Compound  Space group  System  Functional  Result
CuInW2O8  C2/c  -  r²SCAN  strongest infrared line wavenumber 745 cm-1; absolute infrared intensity of the most intense band 2682 km/mol; total IR intensity 12478 km/mol; max. polar LO freq. 853 cm-1
AuSn4As2  P-1, #2  -  r²SCAN+rVV10  bulk modulus 58 GPa
Bi2O2Te  I4/mmm  -  HSE06 with spin-orbit coupling  calculated bandgap energy 0.09 eV
CuCdAlTe3  C2221, #20  temperature: 300  Boltzmann equation in r²SCAN  Tr(κ_L)/3 at 300 K from DFT (r2SCAN) and the Boltzmann transport equation 4.35 W/(m K); lowest principal lattice thermal conductivity at 300 K from the phonon Boltzmann equation with r2SCAN force constants 3.37 W/(m K); ratio of maximum to minimum directional lattice thermal conductivity at 300 K from the Boltzmann transport equation with the r2SCAN functional 1.48; r2SCAN Boltzmann-equation mean phonon linewidth relative to frequency at 300 K 1.39 %; r2SCAN BTE coherent share of κ_lat at 300 K 2.21 %